Simulation summary

Compound; Symmetry; Functional; Energy of formation [eV per atom]
orthorhombic Ag1 Au1 Cu1 Te4 V1; P222; GGA-PBEsol; -0.15